Simulation summary

r²SCAN gives orthorhombic GdInO₃ a unit-cell volume of 264.0 Å³, a number of atoms in the cell of 20 and a volume per atom of 13.20 Å³. MACE-MPA-0 (machine-learned potential) gives rhombohedral In₃ScO₆ in R-3 a unit-cell volume (hexagonal axes, 60 atoms) of 798.6 Å³ and a volume per atom of 13.31 Å³. r²SCAN predicts that Pt4SiHf3 in Pm has a unit-cell volume (8 atoms) of 142.2 Å³ and a volume per atom of 17.77 Å³. r²SCAN gives Rb6Cl2I3Br in C2 a unit-cell volume (24 atoms) of 1061 Å³. PBEsol gives tetragonal LaPdIn₃ in I4mm a unit-cell volume (Z = 2) of 242.2 Å³. PBEsol gives rhombohedral CsK₂Al₃Bi₃H₃ in R3 a unit-cell volume (hexagonal axes) of 975.4 Å³ and a number of formula units Z of 3. LDA predicts that monoclinic SbS₂ in C2/m has a unit-cell volume of 262.5 Å³ and a number of atoms in the cell of 12. PBEsol gives monoclinic AgAuSe in P2₁/m a unit-cell volume of 140.6 Å³ and a number of atoms in the cell of 6. r²SCAN predicts that YbPdIn4 in Cmcm has a unit-cell volume (Z = 4) of 556.6 Å³. r2SCAN-L predicts that tetragonal Hg₂SSe in P-4m2 has a unit-cell volume of 228.5 Å³ and a number of atoms in the cell of 8. PET-OMAD-S+D3(BJ) (machine-learned potential) predicts that rhombohedral ScZnGaO₄ in R3m has a unit-cell volume (hexagonal axes, Z = 3) of 232.4 Å³ and a volume per atom of 11.06 Å³. PBE gives orthorhombic Li₇Pb₂ in Cmmm a unit-cell volume of 673.8 Å³, a number of formula units Z of 4 and a volume per atom of 18.72 Å³. rVV10 predicts that body-centered cubic Ar (remark: doubtful: two programs disagree under rVV10) has a unit-cell volume (2 atoms) of 70.63 Å³. r2SCAN0 gives orthorhombic CaBe₂O₃ in Cmc2₁ a unit-cell volume of 214.1 Å³ and a number of atoms in the cell of 24. r²SCAN predicts that monoclinic CaHf₅N₆ in C2/m has a unit-cell volume of 285.1 Å³ and a number of atoms in the cell of 24. optB88-vdW predicts that fluorite-type PbF₂ has a unit-cell volume (12 atoms) of 211.2 Å³. revPBE+D3 predicts that tetragonal TiBe₁₂ has a unit-cell volume (26 atoms) of 201.5 Å³. r²SCAN predicts that monoclinic CdSnSi₂O₇ in C2 has a unit-cell volume (22 atoms) of 263.5 Å³. PBEsol predicts that Ga2AlN2As in P3m1 has a unit-cell volume of 87.05 Å³ and a number of atoms in the cell of 6. r2SCAN+U predicts that orthorhombic LiFeF₄ in Cmc2₁ has a unit-cell volume of 284.4 Å³ and a number of formula units Z of 4. PBEsol predicts that Mg2Zn3STe4 in R3m has a unit-cell volume (hexagonal axes) of 834.3 Å³ and a number of atoms in the cell of 30. PET-OMat-S (machine-learned potential) predicts that tetragonal MoWGe₂Si₂ in I4₁md has a unit-cell volume (24 atoms) of 347.8 Å³ and a volume per atom of 14.49 Å³. PBEsol predicts that monoclinic Y₂Sc₄Al₃InN₁₀ in C2/m has a unit-cell volume (40 atoms) of 445.6 Å³ and a volume per atom of 11.14 Å³. PBE gives RuFe3Si4 in R3 a unit-cell volume (hexagonal axes, Z = 3) of 279.1 Å³.